MnRh2Se6 (#12) by PBEsol (remark: another spin order may be lower) → magnetic moment 1.64 μB/formula unit
Na2CsP (#225) by r²SCAN+rVV10 → magnetic moment 0.00 μB/formula unit
RhCo3 (#166) by PW91 (remark: another spin order may be lower) → magnetic moment 5.72 μB/formula unit
WZr2Se7 (#6) by r²SCAN+rVV10 → magnetic moment 0.00 μB/formula unit
Ga2Ni9Ge (#164) by r²SCAN+rVV10 (remark: another spin order may be lower) → magnetic moment 2.29 μB/formula unit
Pt2NiCo (#2) by PBEsol (remark: another spin order may be lower) → magnetic moment 3.34 μB/formula unit
WMnBaO6 (#149) by PBEsol+SOC → magnetic moment 3.00 μB/formula unit
Li5TlSn (R3m) by r2SCAN → magnetic moment 0.00 μB/formula unit
K2PdTe2 (Immm) by r²SCAN+rVV10 → magnetic moment 0.00 μB/formula unit
Co2K2O5 (#64) by r²SCAN+U → magnetic moment 0.00 μB/formula unit
Ru2B (#194) by r2SCAN → magnetic moment 0.00 μB/formula unit
Pt2TaTi (#123) by r2SCAN → magnetic moment 0.00 μB/formula unit
scheelite-type MoSrO4 by r2SCAN → magnetic moment 0.00 μB/formula unit
Ga3Cu6Y2CaSr6O21 (#9) by r2SCAN → magnetic moment 0.00 μB/formula unit
InPbCsSe3 (#63) by r²SCAN+rVV10 → magnetic moment 0.00 μB/formula unit
Co6Mn4CrVB6 (#6) by r2SCAN → magnetic moment 19.77 μB/formula unit